Calculated properties

Within r2SCAN with HSE06's shift, melt-quenched amorphous Hf0.62Zr0.25Sr0.13O1.87 (remark: a learned potential made the glass) is found to have a calculated band gap energy by the Tauc method of 5.408 eV and a RI at 633 nm of 2.053.
Sr2MnS3 in Pnma was studied in r2SCAN meta-GGA, where its density equals 3.75 g/cm^3 and its atomization energy per atom equals 4.61 eV atom⁻¹.
Within r2SCAN meta-GGA, NiCu4Ga in C2/m is found to have a formation energy from the elements of -0.09 eV atom⁻¹.
rhombohedral Hf3O in R32 was studied in r2SCAN meta-GGA, where its ρ × λ (worst axis) equals 64.1 ×10⁻¹⁶ Ω m².
tetragonal Ba2NbS4 in I4/mmm was studied in r2SCAN+rVV10, where its average volume per atom equals 25.9 Å3/atom.
triclinic C11H11ClN2Sn in P-1 was studied in r2SCAN+rVV10, where its 5p orbital population per Sn atom (occupied states) equals 1.4, its occupied Sn 5p band centre relative to the VBM equals -2.81 eV, its 2p orbital population per C atom (occupied states) equals 2.8, its occupied C 2p band centre relative to the VBM equals -5.41 eV, its 3p orbital population per Cl atom (occupied states) equals 5.5 and its occupied Cl 3p band centre relative to the VBM equals -2.66 eV.
Within r2SCAN meta-GGA, orthorhombic dicobalt silicide (600 K) is found to have a median mean free path (MFP) of heat-conducting phonons of 11 nm, a median group velocity of heat-carrying phonons of 3.3 km s⁻¹ and a median phonon scattering time for heat-carrying modes of 2.7 ps.
Within r2SCAN+U, tetragonal Li4Fe3AlO8 in P-4m2 is found to have a shear modulus G of 93 GPa and an elastic modulus (E) of 230 GPa.